Computed values

r2SCAN run on Co3Ca on amorphous HfO2 (remark: a learned potential made the glass) finished: vacuum WF of the gate electrode with the dielectric removed = 2.843 eV, ideal work of separation with unrelaxed surfaces = 2.517 J m-2
r2SCAN run on largely disordered Zr3Au deposited on HfO2, with 7 O/nm² at the interface (remark: a learned potential made the glass) finished: vacuum WF of the gate electrode with the dielectric removed = 3.914 eV